Computed values

compound, space group, case, functional, result
ε-Bi2O3, Pccn, "Zr on Bi's site, in the growth that favours it most", r2SCAN with HSE06 band edges, formation energy with Fermi level in mid gap 1.27 eV
HoSrIO6, P-31c, -, DFT (r2SCAN), nearest neighbours (I–O) 1.88 Å; nearest neighbours (Ho–O) 2.25 Å; nearest neighbours (Sr–O) 2.55 Å
HgTl2GeCl6, P-1, -, r2SCAN+rVV10, "electrons per atom (filled shells, Tl 6s) 2.0; band centre from the valence band top (filled shells, Tl 6s) -4.08 eV; electrons per atom (filled shells, Tl 6p) 0.7; electrons per atom (filled shells, Hg 5d) 10; band centre from the valence band top (filled shells, Hg 5d) -6.51 eV; electrons per atom (filled shells, Ge 4s) 1.9"
silver cobalt fluoride Ag2Co3F8, C2/m, -, r2SCAN+U, energy above hull 62 meV/atom; density 4.98 g/cm³